Calculated properties

Crystal & Space group & Functional & Result \\
\hline
trigonal NbW$_{2}$CN$_{2}$ & P3m1, trigonal & DFT (PBEsol) & unit-cell volume (Z = 2) 148.1 Å³ \\
tetragonal Zr$_{3}$TiO$_{8}$ & P$\bar{4}$m2, tetragonal & DFT (PBEsol) & unit-cell volume 129.1 Å³; number of formula units Z 1 \\
monoclinic ZrS$_{2}$I$_{2}$ & C2/m, monoclinic & rVV10 & unit-cell volume (20 atoms) 632.7 Å³ \\
monoclinic Mo$_{2}$RhNi$_{8}$ & C2/m, monoclinic & DFT (PBEsol) & unit-cell volume (22 atoms) 252.7 Å³ \\
trigonal Rb$_{2}$PdC$_{2}$ & P$\bar{3}$m1, trigonal & PET-OMat-S (machine-learned potential) & unit-cell volume (5 atoms) 136.8 Å³ \\
WZnAl2 & I4/mmm & DFT (PBEsol) & unit-cell volume 115.9 Å³; number of formula units Z 2 \\
pyrochlore Y$_{2}$Ge$_{2}$O$_{7}$ & - & DFT (PBEsol) & unit-cell volume 972.4 Å³; number of atoms in the cell 88 \\
orthorhombic ReAlSi & Ibam, orthorhombic & DFT (r2SCAN) & unit-cell volume (Z = 8) 322.8 Å³; volume per atom 13.45 Å³ \\